{"formula": "Co2NiAl3", "sg": "No. 123", "xc": "DFT-PBEsol", "cell volume V (Z = 1) [Å³]": 68.50}
{"formula": "CuMgO2", "sg": "No. 141", "xc": "DFT-r2SCAN", "cell volume V (Z = 4) [Å³]": 152.5, "volume per atom [Å³]": 9.530}
{"formula": "ScCu4Zn", "sg": "No. 216", "xc": "DFT-HSE06", "cell volume V (24 atoms) [Å³]": 336.4}
{"formula": "SiTeH2", "sg": "No. 123", "xc": "PET-OMAD-S (machine-learned potential)", "cell volume V [Å³]": 61.82, "number of atoms in the cell": 4}
{"formula": "Cd4Mg2Se5Te", "sg": "No. 8", "xc": "BLYP+D3(BJ)", "cell volume V [Å³]": 690.1, "number of formula units Z": 2}
{"formula": "LuAg", "sg": "Pm-3m", "xc": "PBE+D3(BJ)", "cell volume V [Å³]": 43.47, "number of formula units Z": 1}
{"formula": "LiAlO2", "sg": "No. 122", "xc": "DFT-r2SCAN", "cell volume V (Z = 4) [Å³]": 161.0}
{"formula": "Tl2HfCl6", "sg": "No. 225", "xc": "r2SCAN+rVV10", "cell volume V (Z = 4) [Å³]": 968.8, "volume per atom [Å³]": 26.91}
{"formula": "Ag2CdSiTe3S", "sg": "No. 8", "xc": "DFT-r2SCAN", "cell volume V [Å³]": 463.0, "number of atoms in the cell": 16, "volume per atom [Å³]": 28.94}
{"formula": "RbTi2CP", "sg": "No. 99", "xc": "PET-OMAD-S (machine-learned potential)", "cell volume V [Å³]": 113.2, "number of atoms in the cell": 5}
{"formula": "ordered Na0.25Li0.75Cl", "sg": "No. 221", "xc": "PBE+D4", "cell volume V [Å³]": 147.2, "number of atoms in the cell": 8}
{"formula": "SrH2", "sg": "P63/mmc", "xc": "DFT-r2SCAN", "cell volume V (Z = 2) [Å³]": 83.40}